In4SbAs3 in Pmm2 by PET-MAD-S 1.6 (machine-learned potential) => conventional cell volume 239.5 Å³, number of formula units Z 1
KHg2AlS4 in I222 by DFT (r2SCAN) => unit-cell volume 418.2 Å³, number of formula units Z 2
LiTl2HgBr5 in Cmc21 by r2SCAN+rVV10 => cell volume (36 atoms) 1070 Å³
Y3PdAg2 in P4/mmm by DFT (r2SCAN) => volume of the conventional unit cell 138.0 Å³, number of formula units Z 1, volume per atom 23.00 Å³
K2NiF4-type Sr2ZrO4 by DFT-PBE => unit-cell volume 223.8 Å³, number of atoms in the cell 14
LiBa2Pt2 in C2/c by DFT (r2SCAN) => unit cell volume 519.8 Å³, number of formula units Z 4, volume per atom 25.99 Å³
rock-salt niobium(IV) carbide in Fm-3m by RPBE+SOC => volume of the conventional unit cell 91.22 Å³, number of formula units Z 4, volume per atom 11.40 Å³
HfZrTiTe3S3 in P1 by optB88-vdW => conventional cell volume 239.8 Å³, number of atoms in the cell 9, volume per atom 26.64 Å³
Ca2GeTe3 in P-3m1 by DFT (LDA) => unit cell volume (6 atoms) 171.2 Å³
SbBPAs in R3m by PET-OMAD-S (machine-learned potential) => unit cell volume (hexagonal axes, Z = 3) 248.6 Å³
As2PoTe2 in C2/m by r2SCAN+rVV10 => volume of the conventional unit cell (20 atoms) 594.8 Å³, volume per atom 29.74 Å³
AgMnO3 in P4/mbm by r2SCAN+U => conventional cell volume 102.8 Å³, number of formula units Z 2
Ba2GaAl in R3m by PET-OMat-S (machine-learned potential) => cell volume V (hexagonal axes, 12 atoms) 490.9 Å³, volume per atom 40.91 Å³
Si6Ge3CSn2 in Cm by GFN1-xTB (tight binding) => unit cell volume (24 atoms) 519.1 Å³
Ag8Ni in I4/mmm by vdW-DF-cx => unit cell volume (Z = 2) 292.7 Å³
BiSbSe2Te in R3m by DFT (LDA) => unit-cell volume (hexagonal axes) 422.5 Å³, number of atoms in the cell 15, volume per atom 28.17 Å³